Calculated properties

LaRhAsN (space group P4/nmm, No. 129); r2SCAN; V_zz(As): 9.28 ×10²¹ V/m²; η_Q(As): 0.00; magnitude of the As quadrupole coupling constant: 69.8 MHz; highest-frequency As NQR line: 34.9 MHz; V_zz(N): 2.93 ×10²¹ V/m²; η_Q(N): 0.00
CsU(PO4)2 (space group C2/m); r²SCAN+U; V_zz(Cs): 3.68 ×10²¹ V/m²; η_Q(Cs): 0.78; magnitude of the Cs quadrupole coupling constant: 0.306 MHz; highest-frequency Cs NQR line: 0.061 MHz; V_zz(P): -5.28 ×10²¹ V/m²; η_Q(P): 0.10
Np2O2Br5 (space group C2/m, No. 12); r²SCAN+U; V_zz(O): 2.33 ×10²¹ V/m²; η_Q(O): 0.48; magnitude of the O quadrupole coupling constant: 1.44 MHz; highest-frequency O NQR line: 0.416 MHz
LaAg2Zn3 (space group Cmcm, No. 63); r2SCAN; V_zz(La): -4.03 ×10²¹ V/m²; η_Q(La): 0.39; magnitude of the La quadrupole coupling constant: 20.1 MHz; highest-frequency La NQR line: 4.24 MHz; V_zz(Ag): -3.56 ×10²¹ V/m²; η_Q(Ag): 0.54
Sc6Ru5Zn (space group Immm, No. 71); r2SCAN; V_zz(Zn): 1.80 ×10²¹ V/m²; η_Q(Zn): 0.18; magnitude of the Zn quadrupole coupling constant: 5.31 MHz; highest-frequency Zn NQR line: 1.58 MHz
Rb2LiPbBr5 (space group Cmc21, No. 36); r²SCAN+rVV10; V_zz(Li): 0.112 ×10²¹ V/m²; η_Q(Li): 0.28; magnitude of the Li quadrupole coupling constant: 0.108 MHz; highest-frequency Li NQR line: 0.055 MHz; V_zz(Pb): -13.0 ×10²¹ V/m²; η_Q(Pb): 0.49
MgThNpO6 (space group P-31c, No. 163); r²SCAN+U; V_zz(Mg): 0.27 ×10²¹ V/m²; η_Q(Mg): 0.00; magnitude of the Mg quadrupole coupling constant: 1.28 MHz; highest-frequency Mg NQR line: 0.385 MHz; V_zz(Th): -12.7 ×10²¹ V/m²; η_Q(Th): 0.00
NiPu2HfS5 (space group Cmc21); r2SCAN; V_zz(Ni): 2.57 ×10²¹ V/m²; η_Q(Ni): 0.37; magnitude of the Ni quadrupole coupling constant: 10.1 MHz; highest-frequency Ni NQR line: 5.16 MHz; V_zz(Hf): -11.4 ×10²¹ V/m²; η_Q(Hf): 0.65
Ba3Fe2GaO9 (space group P-3m1, No. 164); r²SCAN+U; V_zz(Fe): 0.30 ×10²¹ V/m²; η_Q(Fe): 0.00; V_zz(Ga): -0.26 ×10²¹ V/m²; η_Q(Ga): 0.00; magnitude of the Ga quadrupole coupling constant: 1.06 MHz; highest-frequency Ga NQR line: 0.531 MHz
Cu2Si2As3P (space group C2, No. 5); r2SCAN; V_zz(Cu): -2.13 ×10²¹ V/m²; η_Q(Cu): 0.51; magnitude of the Cu quadrupole coupling constant: 11.3 MHz; highest-frequency Cu NQR line: 5.91 MHz; V_zz(Si): -0.57 ×10²¹ V/m²; η_Q(Si): 0.55
Rb3Ca2PaO6 (space group C2/m, No. 12); r2SCAN; V_zz(Ca): 3.02 ×10²¹ V/m²; η_Q(Ca): 0.08; magnitude of the Ca quadrupole coupling constant: 2.98 MHz; highest-frequency Ca NQR line: 0.639 MHz; V_zz(Pa): 41.5 ×10²¹ V/m²; η_Q(Pa): 0.04
La2Fe3Si5 (space group Ibam); r2SCAN; V_zz(La): -3.54 ×10²¹ V/m²; η_Q(La): 0.32; magnitude of the La quadrupole coupling constant: 17.7 MHz; highest-frequency La NQR line: 3.74 MHz
NaSr2AcS4 (space group P2/m); r²SCAN+rVV10; V_zz(Na): 0.029 ×10²¹ V/m²; η_Q(Na): 0.14; magnitude of the Na quadrupole coupling constant: 0.074 MHz; highest-frequency Na NQR line: 0.037 MHz; V_zz(Ac): -12.8 ×10²¹ V/m²; η_Q(Ac): 0.24
Cs2NaZrBr6 (space group Fm-3m, No. 225); r²SCAN+rVV10; V_zz(Cs): -1.03 ×10²¹ V/m²; η_Q(Cs): 0.27; magnitude of the Cs quadrupole coupling constant: 0.085 MHz; highest-frequency Cs NQR line: 0.018 MHz; V_zz(Na): -0.072 ×10²¹ V/m²; η_Q(Na): 0.09
Ag4In2Ga (space group P3m1, No. 156); r2SCAN; V_zz(Ga): -6.55 ×10²¹ V/m²; η_Q(Ga): 0.00; magnitude of the Ga quadrupole coupling constant: 27.1 MHz; highest-frequency Ga NQR line: 13.5 MHz
Ba2CaPd9 (space group R-3m); r2SCAN; V_zz(Ba): -0.85 ×10²¹ V/m²; η_Q(Ba): 0.00; magnitude of the Ba quadrupole coupling constant: 4.84 MHz; highest-frequency Ba NQR line: 2.42 MHz; V_zz(Ca): 3.22 ×10²¹ V/m²; η_Q(Ca): 0.00
Ba2Au3Sn (space group Imm2, No. 44); r2SCAN; V_zz(Sn): -7.06 ×10²¹ V/m²; η_Q(Sn): 0.58
Sc2GeSe (space group R-3m, No. 166); r2SCAN; V_zz(Sc): 0.19 ×10²¹ V/m²; η_Q(Sc): 0.00; magnitude of the Sc quadrupole coupling constant: 1.01 MHz; highest-frequency Sc NQR line: 0.217 MHz; V_zz(Ge): -1.33 ×10²¹ V/m²; η_Q(Ge): 0.00
SrLa2Rh4As4 (space group Pmmm); r2SCAN; V_zz(Sr): 2.29 ×10²¹ V/m²; η_Q(Sr): 0.27; magnitude of the Sr quadrupole coupling constant: 16.9 MHz; highest-frequency Sr NQR line: 2.80 MHz; V_zz(La): 4.03 ×10²¹ V/m²; η_Q(La): 0.03
TlCuScBr6 (space group C2, No. 5); r²SCAN+U+rVV10; V_zz(Tl): -2.48 ×10²¹ V/m²; η_Q(Tl): 0.91; V_zz(Cu): -11.2 ×10²¹ V/m²; η_Q(Cu): 0.00; magnitude of the Cu quadrupole coupling constant: 59.7 MHz; highest-frequency Cu NQR line: 29.8 MHz
PdAg (space group P-6m2); r2SCAN; V_zz(Pd): -1.47 ×10²¹ V/m²; η_Q(Pd): 0.00; magnitude of the Pd quadrupole coupling constant: 23.5 MHz; highest-frequency Pd NQR line: 7.05 MHz; V_zz(Ag): -3.37 ×10²¹ V/m²; η_Q(Ag): 0.00
Cs2LiGaBi2 (space group Ibam, No. 72); r²SCAN+rVV10; V_zz(Cs): -2.73 ×10²¹ V/m²; η_Q(Cs): 0.51; magnitude of the Cs quadrupole coupling constant: 0.227 MHz; highest-frequency Cs NQR line: 0.047 MHz; V_zz(Li): 0.084 ×10²¹ V/m²; η_Q(Li): 0.72
Y4Ni3Rh (space group Pmm2); r2SCAN; V_zz(Rh): 4.83 ×10²¹ V/m²; η_Q(Rh): 0.08
Y8Ru (space group P-62m, No. 189); r2SCAN; V_zz(Ru): 2.38 ×10²¹ V/m²; η_Q(Ru): 0.28; magnitude of the Ru quadrupole coupling constant: 26.5 MHz; highest-frequency Ru NQR line: 7.83 MHz